With PET-OMAD-S (machine-learned potential), we obtain for BaCaMg<sub>2</sub>Bi<sub>4</sub> (Imma, orthorhombic) a volume of the conventional unit cell of 1001 Å³ and a number of formula units Z of 4.
Calculations on Hf3S5Te (P3m1) with rVV10 yield a volume of the conventional unit cell (9 atoms) of 216.3 Å³ and a volume per atom of 24.03 Å³.